PET-MAD-S 1.6 (machine-learned potential) gives zinc-blende MgTe a volume of the unit cell of 269.7 Å³ and a number of atoms in the cell of 8. DFT (PBEsol) predicts that RbMgP (P4/nmm, tetragonal) has a conventional cell volume (Z = 2) of 156.7 Å³. GFN1-xTB (tight binding) predicts that CV₂ (P-3m1, trigonal) has a unit cell volume (3 atoms) of 32.29 Å³. DFT (r2SCAN) predicts that Mg (R-3m, rhombohedral) has a unit cell volume (hexagonal axes) of 202.2 Å³, a number of atoms in the cell of 9 and a volume per atom of 22.46 Å³. DFT (r2SCAN) predicts that La2Fe2S5 (Cmc21) has a cell volume (Z = 4) of 744.5 Å³. DFT (r2SCAN) predicts that Cd₂SnSe₂S₂ (Fmm2, orthorhombic) has a unit cell volume (Z = 4) of 793.9 Å³. hybrid DFT (HSE06) predicts that ScInPbBr₆ (P312, trigonal) has a volume of the conventional unit cell of 339.7 Å³ and a number of atoms in the cell of 9. DFT (r2SCAN) predicts that AgIr(SO4)2 (C2/m) has a unit cell volume of 301.4 Å³ and a number of formula units Z of 2.